First-principles data

chromium trioxide (Pnma) by r2SCAN+rVV10 → K/μ 1.38, speed of longitudinal sound waves 3.52 km s⁻¹, v$_t$ 2.14 km s⁻¹, average sound velocity 2.36 km s⁻¹, Θ$_D$ 295 K, κ$_{min}$ 0.76 W m-1 K-1
Ba$_2$PtBi$_2$ (C2/m) by r2SCAN+rVV10 (remark: metallic, and in good metals electrons carry most of the heat) → K/μ 2.32, speed of longitudinal sound waves 2.68 km s⁻¹, v$_t$ 1.40 km s⁻¹, average sound velocity 1.57 km s⁻¹, Θ$_D$ 145 K, κ$_{min}$ 0.29 W m-1 K-1